Computed values

[Boltzmann equation in PET-MAD, on a structure that the potential relaxed and DFT didn't] Sr5Cu2O8 (No. 128), temperature: 300: mean lattice thermal conductivity at 300 K by the Boltzmann equation in a learned potential = 1.00 W/(m K), lattice thermal conductivity in its best direction at 300 K by the Boltzmann equation in a learned potential = 1.33 W/(m K), lattice thermal conductivity in its worst direction at 300 K by the Boltzmann equation in a learned potential = 0.83 W/(m K), ratio of the best direction's lattice thermal conductivity to the worst's at 300 K by the Boltzmann equation in a learned potential = 1.61, mean lattice thermal conductivity with one isotope of each element at 300 K by the Boltzmann equation in a learned potential = 1.02 W/(m K), mean width of the phonons, as a share of their frequency, at 300 K by the Boltzmann equation in a learned potential = 6.71 %